First-principles data

formula; space group; case; theory; remark; result; experiment
Hf₂PtAu₃ intermetallic; P4mm, tetragonal; -; r2SCAN; -; "Bader partial charge averaged over Hf sites 1.92 e; Bader partial charge averaged over Pt sites -1.14 e; Bader partial charge averaged over Au sites -0.90 e"; -
Ba4PdAu2; C2/m; -; r2SCAN; metallic, and in good metals electrons carry most of the heat; "K/G 2.61; longitudinal acoustic velocity 2.31 km s⁻¹; transverse acoustic velocity 1.16 km s⁻¹; mean acoustic wave velocity 1.30 km s⁻¹; TD 113 K; minimal lattice thermal conductivity (k_min) 0.22 W m⁻¹ K⁻¹"; -
PdZr₆Cl₁₅ (palladium zirconium chloride); Im3̄m, cubic; -; r2SCAN+rVV10; -; "unscreened Drude ħω_p 1.21 eV; first (lowest) plasmon energy 9.19 eV; solar-weighted absorptance of an optically thick sample 80 %; daylight transmission at 10 nm thickness 77 %; mean imaginary dielectric constant ε₂ due to interband transitions at wavelengths of 800 to 2500 nm 2.1"; -
Cm; Fm3̄m, cubic; -; r2SCAN; -; "CIELAB lightness 82; CIELAB a* 0.00"; -
La2O2(CN2); P63/mmc; -; r2SCAN; without LO-TO splitting; highest phonon wavenumber at q = 0 (without LO–TO splitting) 2189 cm-1; -
CoTiTeO6; P-31c; -; r2SCAN+U; -; "Ti quadrupolar coupling magnitude 18.4 MHz; highest NQR transition frequency for Ti 3.95 MHz; Vzz at the Te nucleus 2.46 ×10²¹ V/m²; (Vxx − Vyy)/Vzz at the Te site 0.00; Vzz at the O nucleus 9.69 ×10²¹ V/m²; (Vxx − Vyy)/Vzz at the O site 0.66"; -
Nb14VGa; P4/mmm; -; r2SCAN; -; "n(Nb 4d) per atom summed over filled states 4.2; band center ε_4d − EF of occupied Nb states -1.77 eV; n(V 3d) per atom summed over filled states 3.8; band center ε_3d − EF of occupied V states -1.37 eV; n(Ga 4s) per atom summed over filled states 1.1; band center ε_4s − EF of occupied Ga states -7.12 eV"; -
BaPtGe₂ (barium platinum germanide); Cmcm, orthorhombic; -; r2SCAN; -; "ε″ (interband, 0.5 eV) 41; ε″ (interband, 0.75 eV) 28; ε″ (interband, 1 eV) 20; ε″ (interband, 1.25 eV) 14; ε″ (interband, 1.5 eV) 13; ε″ (interband, 2 eV) 12"; -
YNbNi2Sn2; Pmn21; -; r2SCAN; -; "electron effective mass along c 0.46 m_0; electron effective mass along [100] 0.79 m_0; electron effective mass along the b axis 1.6 m_0"; -
CaIrO₄ (calcium iridium oxide); P2₁, monoclinic; -; r2SCAN; -; "one-dimensional rms displacement of Ca atoms at 298 K 0.095 angstrom; one-dimensional rms displacement of Ir atoms at 298 K 0.057 angstrom; one-dimensional rms displacement of O atoms at 298 K 0.085 angstrom"; -
TiPd₄Pt intermetallic; C2/m, monoclinic; -; r2SCAN; -; ρλ figure of merit along the worst transport axis 12.7 ×10⁻¹⁶ Ω m²; -
V₂Fe₂Co₂GeSi; P4̄m2, tetragonal; -; r2SCAN; -; "Vzz at the Fe nucleus -0.32 ×10²¹ V/m²; (Vxx − Vyy)/Vzz at the Fe site 0.64; Vzz at the Co nucleus -0.43 ×10²¹ V/m²; (Vxx − Vyy)/Vzz at the Co site 0.41; Co quadrupolar coupling magnitude 4.32 MHz; highest NQR transition frequency for Co 0.910 MHz"; -
In2Hf2O7; C2/m; -; GW (G0W0 from HSE06); -; calculated direct band gap 4.779 eV; -
Mg₃WN₄ (magnesium tungsten nitride); Pmn2₁, orthorhombic; -; r2SCAN; -; "hole polaron coupling constant α 2.0; electron Fröhlich coupling constant 2.5"; -
L21 ScCu₂In; -; (111) surface, Sc-terminated, with Cu beneath; r2SCAN; -; vacuum work function 2.9 eV; -
ScPdZn2; Cmcm; -; r2SCAN; -; "first-neighbor distance r(Zn–Zn) 2.53 angstrom; closest Pd–Zn contact distance 2.55 angstrom; closest Sc–Pd contact distance 2.67 angstrom"; -
YVO4; Cmcm; -; r2SCAN; -; E_form -3.2 eV atom⁻¹; -
BaSrSn intermetallic; Pnma, orthorhombic; -; r2SCAN; -; "K/G 1.62; longitudinal acoustic velocity 3.21 km s⁻¹; transverse acoustic velocity 1.87 km s⁻¹; mean acoustic wave velocity 2.08 km s⁻¹; TD 178 K; minimal lattice thermal conductivity (k_min) 0.32 W m⁻¹ K⁻¹"; -
TlUO2(HSeO3)(SeO3); P21/c; -; r2SCAN; -; "formation energy relative to the convex hull 0.0 meV atom⁻¹; E_coh 4.55 eV atom⁻¹; density 5.63 g/cm3; energy of formation including the spin-orbit interaction -1.642 eV atom⁻¹"; -
AlB2-type ZrB2; P6/mmm; -; BLYP; -; "rigidity modulus μ of the isotropic aggregate 205 GPa; E_iso 470 GPa; Poisson's ratio (polycrystalline average) 0.146; C11 514 GPa; C12 62.6 GPa; C13 113 GPa"; shear modulus 220 GPa (ceramic, >95% dense), Young's modulus 503 GPa (hexagonal), Poisson's ratio 0.144 (298 K), C11 568 GPa (hexagonal), C12 57 GPa (hexagonal), C13 121 GPa (hexagonal)
Ag₂Ga₂SeS₃; C2, monoclinic; Ga monovacancy (V_Ga), Δμ at the growth limit of lowest defect ΔHf; r2SCAN with HSE06 band edges; -; "charge-state +2 formation energy (EF at the VB maximum) 1.96 eV; charge-state +1 formation energy (EF at the VB maximum) 1.89 eV"; -
Cu5ZnAl4; P4/mmm; -; r2SCAN; -; "CIELAB lightness 89; CIELAB a* -1; b* (CIELAB color) 0.00; C*ab 1"; -
ZrSnTe4; Cmc21; temperature: 300; HSE06+D3; -; "τ_4ph⁻¹/τ_tot⁻¹ for heat-carrying phonons at room temperature (HSE06, Boltzmann equation) 4.6 %; Λ50 at room temperature (phonon BTE, HSE06) 44.4 nm"; -
ScHfRuNi intermetallic; F4̄3m, cubic; -; HSE06; -; lowest zone-center optical phonon frequency (negative if imaginary) 145.6 cm-1; -
Pt5Au; P-62m; -; SevenNet-l3i5 (machine-learned potential); -; E_form 0.1 eV atom⁻¹; -
ZnTe; P42/mnm; -; r2SCAN+rVV10; -; E_form -0.5 eV atom⁻¹; ZnTe (F-43m): formation enthalpy -28.1 kcal/mol (298 K)
Sb₄AsTe₇; P3̄m1, trigonal; -; r2SCAN+rVV10; -; magnetization M 0.0 Bohr magnetons per atom; -
TaCo₃B₂ (tantalum cobalt boride); Imma, orthorhombic; -; r2SCAN; -; electronic density of states at the Fermi level N(EF) 0.48 per eV per atom; -
TiNbRu intermetallic; Cmcm, orthorhombic; -; r2SCAN; -; compression modulus 207 GPa; -
TiRhPdGe; I-4m2; -; r2SCAN; -; magnetization M 0.0 Bohr magnetons per atom; -
Ra₃CaO₄ (radium calcium oxide); Cmmm, orthorhombic; -; r2SCAN+D4; without LO-TO splitting; highest phonon wavenumber at q = 0 (without LO–TO splitting) 431 cm-1; -
Y₅GeS₅; C2/m, monoclinic; -; r2SCAN; -; average volume per atom 24 Å3/atom; -